compound	symmetry	system	method	remark	surface energy [J/m2]
(114) Ta₃W₂SiB₂ surface	I4cm	-	DFT-r2SCAN	-	3.2
(010) ordered In₀.₇₅Ga₀.₂₅P₀.₇₅Sb₀.₂₅ surface	Amm2	20.9 Å film	DFT (LDA)	doubtful: it includes the strain energy of another functional's geometry	0.8